First-principles data

Q: What does PBE give for MnRu$_2$Co in P3m1 (remark: another spin order may be lower)?
A: The magnetic moment is 0.52 μB/formula unit.

Task: estimate the PBEsol+SOC result for Nb3VAu4 in I4/mmm (remark: another spin order may be lower).
Answer: magnetic moment 0.95 μB/formula unit

Task: estimate the r2SCAN result for KPdF$_3$ in R$\bar{3}$c.
Answer: magnetic moment 0.00 μB/formula unit

Task: estimate the MS1 result for BaCuCrTe$_3$ in P2$_1$/m (remark: other calculations of this phase find no net moment).
Answer: magnetic moment 3.0 μB/formula unit

Q: What does r2SCAN give for YPa$_3$N$_6$ in Ia$\bar{3}$?
A: The magnetic moment is 0.00 μB/formula unit.

Q: What does HSE06 give for Na$_2$MoSiF$_6$ in Fm$\bar{3}$m?
A: The magnetic moment is 0.00 μB/formula unit.

Q: What does r2SCAN give for HfTiO$_2$ in P$\bar{6}$?
A: The magnetic moment is 0.00 μB/formula unit.

Q: What does r2SCAN give for Y$_7$Au$_2$Te$_2$ in Imm2?
A: The magnetic moment is 1.66 μB/formula unit.